Simulation summary

MgZr7 in Fm-3m; r2SCAN; unit cell volume (Z = 4) 738.2 Å³; volume per atom 23.07 Å³
CdAgZn in P-6m2; r2SCAN; unit cell volume 52.25 Å³; number of atoms in the cell 3
ordered Hf0.5Zr0.5Si2C3 in Cm; mBEEF; unit cell volume (24 atoms) 287.0 Å³
Ca2Sb in I4/mmm; PBE; unit cell volume (12 atoms) 382.3 Å³
wurtzite ZnTe in P63mc; PBE; unit cell volume (Z = 2) 118.2 Å³
NbCoCu4 in F-43m; HSE06; unit cell volume 297.6 Å³; number of atoms in the cell 24
RbCuF4 in P4/mbm; PBE; unit cell volume 187.0 Å³; number of atoms in the cell 12
In5GaAs6 in P3m1; PET-MAD-S 1.6 (machine-learned potential); unit cell volume 330.2 Å³; number of formula units Z 1; volume per atom 27.52 Å³
Ag2HgSnS3Te in Cm; r2SCAN50; unit cell volume (16 atoms) 421.7 Å³
Rh; r2SCAN; unit cell volume (4 atoms) 54.92 Å³; volume per atom 13.73 Å³
Ag3SnCl8 in C222; r2SCAN+rVV10; unit cell volume 591.6 Å³; number of formula units Z 2
CrZrVTe4 in Cm; r2SCAN; unit cell volume (14 atoms) 371.6 Å³; volume per atom 26.54 Å³
ZrTaSiN in R3m; r2SCAN; unit cell volume (hexagonal axes) 176.0 Å³; number of atoms in the cell 12
CuGaSSe in P3m1; PET-MAD-S 1.6 (machine-learned potential); unit cell volume 82.50 Å³; number of formula units Z 1; volume per atom 20.62 Å³
GeV4C4Sn in Imm2; MACE-MPA-0 (machine-learned potential); unit cell volume 280.9 Å³; number of formula units Z 2; volume per atom 14.04 Å³
ordered Mg0.75Hg0.25Te in P-43m; r2SCAN+D4; unit cell volume (8 atoms) 270.0 Å³
Ni2Ge in P63/mmc; LDA; unit cell volume 66.20 Å³; number of formula units Z 2
Hf2Mo2N in Pmmm; r2SCAN; unit cell volume (60 atoms) 912.6 Å³
HfCr3N4 in Pm-3m; MACE-MPA-0 (machine-learned potential) (remark: not the ground state); unit cell volume (Z = 1) 77.86 Å³; volume per atom 9.733 Å³
Sr7CaZr8O24 in Pm-3m; PBE; unit cell volume 580.2 Å³; number of formula units Z 1; volume per atom 14.51 Å³
Ag2Sn in Cmcm; PBEsol; unit cell volume (12 atoms) 228.8 Å³
ordered Al0.25In0.75Sb0.25As0.75 in Pm; PET-OMat-S (machine-learned potential); unit cell volume (8 atoms) 236.7 Å³
K2ZnSe2 in Ibam; HSE06; unit cell volume (Z = 4) 598.1 Å³
rhombohedral PbNb2O6 in R3m; r2SCAN; unit cell volume (hexagonal axes) 1115 Å³; number of formula units Z 9